Calculated properties

When Li4PbO4 (Cmcm) is calculated with r2SCAN meta-GGA, the cell volume is 390.6 Å³ and the number of formula units Z is 4.
When XeF2 (I4/mmm) is calculated with r2SCAN+D3(BJ), the unit cell volume is 125.3 Å³ and the number of formula units Z is 2.
When Pd2In (Pnma) is calculated with GGA-PBE, the volume of the conventional unit cell is 204.4 Å³ and the number of atoms in the cell is 12.
When BaLaCu2O4 (Pmma) is calculated with HSE06 hybrid DFT, the volume of the unit cell is 242.4 Å³ and the number of formula units Z is 2.
We ran PET-OMat-S (machine-learned potential) on ZnCd$_3$SeS$_2$Te (Cm, monoclinic) and found that its volume of the conventional unit cell is 446.3 Å³, its number of formula units Z is 2 and its volume per atom is 27.89 Å³.
We ran GGA-PBE on cubic PbZrO3 (Pm-3m) and found that its unit cell volume (Z = 1) is 72.93 Å³.
When ZnOsPd$_6$ (P4/mmm, tetragonal) is calculated with r2SCAN meta-GGA, the unit-cell volume (Z = 1) is 117.0 Å³ and the volume per atom is 14.62 Å³.
We ran r2SCAN+rVV10 on GeV$_3$OS$_4$ (P$\bar{1}$, triclinic) and found that its cell volume (Z = 8) is 1190 Å³.